Computed values

Within DFT (PBEsol), InAlN2 (R3m) (-0.5% biaxial strain in the (0001) plane) is found to have a v<sub>t</sub> (polycrystal) of 3.682 km s⁻¹ and a Debye temperature (elastic) of 524.3 K.
AsP<sub>3</sub>Y<sub>4</sub> (#221) was studied in PET-OMAD-S (machine-learned potential), where its v<sub>t</sub> (polycrystal) equals 3.272 km s⁻¹ and its Debye temperature (elastic) equals 382.1 K.
Cl<sub>4</sub>K<sub>3</sub>Tl (#221) was studied in SevenNet-l3i5 (machine-learned potential), where its v<sub>t</sub> (polycrystal) equals 1.725 km s⁻¹ and its Debye temperature (elastic) equals 177.6 K.
tetragonal S<sub>2</sub>Si (-1.5% biaxial strain in the (001) plane) was studied in DFT (PBEsol), where its v<sub>t</sub> (polycrystal) equals 2.875 km s⁻¹ and its Debye temperature (elastic) equals 341.0 K.
Within DFT (PBEsol), HfSc3B8 (P6/mmm) is found to have a v<sub>t</sub> (polycrystal) of 6.244 km s⁻¹ and a Debye temperature (elastic) of 951.3 K.
Experimentally, unstrained SZn (sphalerite, F-43m) has a transverse speed of sound of 2.56 km/s and a Debye temperature of 310 K. cubic SZn (-1.2% biaxial strain in the (001) plane) was studied in DFT (PBEsol), where its v<sub>t</sub> (polycrystal) equals 2.838 km s⁻¹ and its Debye temperature (elastic) equals 354.8 K.
Sc4Bi3Sb (Pm-3m) was studied in PET-OMAD-S (machine-learned potential), where its v<sub>t</sub> (polycrystal) equals 2.179 km s⁻¹ and its Debye temperature (elastic) equals 244.5 K.